Simulation summary

| Formula | Theory | Linear dichroism of the C K edge [Mb] | Depth of the C K edge's first peak under the conduction band by the Bethe-Salpeter equation [eV] |
|---|---|---|---|
| magnesite (MgCO<sub>3</sub>) | BSE on r2SCAN | 26.90 | 6.3 |